DFT results

Ag3Mg8Al3S14 (silver magnesium aluminum sulfide) (space group P21, No. 4) by HSEsol → conventional cell volume 1215 Å³, number of atoms in the cell 56
W2P3 (tungsten phosphide) (space group C2/m, No. 12) by HSE → conventional cell volume 305.0 Å³, number of atoms in the cell 20, volume per atom 15.25 Å³
CoNi2Al3 intermetallic (space group C2/m, No. 12) by EAM (force field) → conventional cell volume (12 atoms) 137.5 Å³
TlGa2AlAs4 (space group I-4) by HSE → conventional cell volume (Z = 2) 392.3 Å³
NiPdZn2As2 (nickel palladium zinc arsenide) (space group P-4m2, No. 115) by HSE12s → conventional cell volume 96.48 Å³, number of formula units Z 1
Li2In2TeSe3 (space group C2, No. 5) by r²SCAN → conventional cell volume 447.4 Å³, number of atoms in the cell 16, volume per atom 27.96 Å³
Cd3Ag5 intermetallic (space group Pm, No. 6) by GGA-PBE → conventional cell volume (8 atoms) 152.6 Å³
Zr2TiS3Se3 (space group R3, No. 146) by HSE06+D3 → conventional cell volume (hexagonal axes) 629.7 Å³, number of formula units Z 3, volume per atom 23.32 Å³
ZrCr2Mn intermetallic (space group F-43m, No. 216) by r²SCAN → conventional cell volume 214.5 Å³, number of atoms in the cell 16, volume per atom 13.40 Å³
aluminum (Al) (space group Im-3m, No. 229) by GGA-PBEsol → conventional cell volume 33.26 Å³, number of atoms in the cell 2, volume per atom 16.63 Å³
TiNbC (titanium niobium carbide) (space group P3m1, No. 156) by r²SCAN → conventional cell volume (Z = 1) 40.77 Å³
PaMnCSb (space group P4/nmm, No. 129) by r²SCAN → conventional cell volume 160.4 Å³, number of formula units Z 2
Na4Sc3VO8 (sodium scandium vanadium oxide) (space group R-3m, No. 166) by r²SCAN+U → conventional cell volume (hexagonal axes, 48 atoms) 544.8 Å³
bcc cobalt by r²SCAN → conventional cell volume 21.94 Å³, number of atoms in the cell 2
In4Al3P6Sb (space group Cm, No. 8) by GGA-PBEsol → conventional cell volume 677.5 Å³, number of atoms in the cell 28
Tl3Y(BO3)2 (space group P-3m1, No. 164) by r²SCAN → conventional cell volume 190.7 Å³, number of formula units Z 1
Li2MnIn intermetallic (space group Fm-3m, No. 225) by r²SCAN → conventional cell volume 266.4 Å³, number of formula units Z 4
TiWO5 (titanium tungsten oxide) (space group Amm2, No. 38) by GGA-PBE → conventional cell volume (Z = 2) 185.1 Å³, volume per atom 13.22 Å³
Y5In2O2 (yttrium indium oxide) (space group Imma, No. 74) by r²SCAN → conventional cell volume 852.1 Å³, number of formula units Z 4, volume per atom 23.67 Å³
ordered Sn0.1Si0.4Ge0.5 (space group R3m, No. 160) by GGA-PBE → conventional cell volume (hexagonal axes, 30 atoms) 720.7 Å³
Ni2IrPd intermetallic (space group P4/mmm, No. 123) by r²SCAN → conventional cell volume (4 atoms) 50.72 Å³, volume per atom 12.68 Å³
La3Ge2 (lanthanum germanide) (space group R-3, No. 148) by GGA-PBEsol → conventional cell volume (hexagonal axes) 1307 Å³, number of atoms in the cell 45, volume per atom 29.05 Å³
ZrGeF6 (space group R3, No. 146) by HSE → conventional cell volume (hexagonal axes) 439.9 Å³, number of formula units Z 3, volume per atom 18.33 Å³
Hf2ZrTiO8 (hafnium zirconium titanium oxide) (space group C2/m, No. 12) by HSE → conventional cell volume 286.3 Å³, number of formula units Z 2